r2SCAN run on Pb₂UO₂(PO₄)₂ (space group P1̄), neutral uranium-site vacancy (V_U), U-rich conditions finished: ΔE_f = 16.0 eV
HSE06 run on Pt₂SnSb₃ (space group Pm), neutral platinum-site vacancy (V_Pt) (next to 4 Sb and 2 Sn), 24-atom supercell, elemental reference states (remark: doubtful: it includes the strain energy of another functional's geometry) finished: ΔE_f = 3.5 eV